{"formula": "Ni₃Cu", "sg": "Imm2", "xc": "r2SCAN meta-GGA", "electric field gradient V_zz at Cu [×10²¹ V/m²]": 0.58, "EFG asymmetry parameter η at the Cu site": 0.73, "Cu NQCC (absolute value) [MHz]": 3.10, "max. NQR freq. (Cu) [MHz]": 1.68}
{"formula": "Ca2TeSe", "sg": "P4/mmm", "xc": "r2SCAN+rVV10", "average electron effective mass [m_0]": 0.37}
{"formula": "ZrP₂S₆", "sg": "P4₂/m", "xc": "r2SCAN meta-GGA", "high-frequency dielectric constant": 5.66, "phonon contribution to the static permittivity": 3.16, "real part of the refractive index": 2.38, "birefringence": 0.386, "below-gap reflectance": 0.166, "electronic polarisability [Å³ per formula unit]": 32.0}
{"formula": "PbZnSnTe3", "sg": "Imm2", "xc": "DFT (PBEsol)", "lowest zone-centre optic mode frequency (negative when imaginary) [cm-1]": -82.72}